## NiIrTeO6 [P-31c]
r2SCAN+U results
hull distance: 91 meV/atom
DOS at the Fermi level: 0.31 per eV per atom
γ_bare: 6.57 mJ/(mol K²)
D_calc: 7.91 g/cc
heat of formation with spin-orbit effects included: -1.075 eV/atom